Calculated properties

NiRh4Si2 (space group R-3m) was studied in DFT (r2SCAN), where its log moment slope with log volume equals 2.28 and its hydrostatic bulk modulus equals 230 GPa.